Cs3Pd3Tl4 (P3m1, #156) by r2SCAN -> mass density 5.37 g/cm^3, energy above the lowest-energy combination of other phases 57 meV per atom, energy of cohesion 2.43 eV atom⁻¹, density of states at the Fermi level 0.71 per eV per atom
ScAuGe (P63mc), +1% biaxial strain in the (0001) plane, other dimensions held by PBEsol -> nearest-neighbor distance averaged over all atoms 2.681 Å, shortest Sc nearest-neighbour distance 2.842 Å, longest Sc–neighbour distance in the first coordination sphere 3.393 Å